* tetragonal Ir2CuZn in P4mm, +0.75% uniaxial strain along [100]: DFT (PBEsol) wavenumber of the lowest-lying optical phonon at the Brillouin zone centre (negative if imaginary) 112.4 1/cm
* hexagonal Zr2IrGa3 in P63/mmc: r2SCAN meta-GGA shear elastic modulus 84.1 GPa, Young's modulus 214 GPa, Poisson's ratio ν 0.27, ρ 9.67 g/cm^3, B 154 GPa, A^U 0.17